Simulation summary

DFT-r2SCAN gives Ga3Pd2La [P6/mmm] an abs(CQ) for Ga of 25.1 MHz and a position of the highest-frequency peak in the gallium NQR spectrum of 12.7 MHz.
DFT-r2SCAN gives Zn2Cu2La3Si4 [Immm] an abs(CQ) for Zn of 9.96 MHz and a position of the highest-frequency peak in the zinc NQR spectrum of 2.95 MHz.
DFT-r2SCAN predicts that Mo5V2Ti [I4/mmm] has an abs(CQ) for V of 0.152 MHz and a position of the highest-frequency peak in the vanadium NQR spectrum of 0.030 MHz.
DFT-r2SCAN gives In3Pd4Sr2Sb [P-4m2] an abs(CQ) for Sb of 177 MHz and a position of the highest-frequency peak in the antimony NQR spectrum of 53.0 MHz.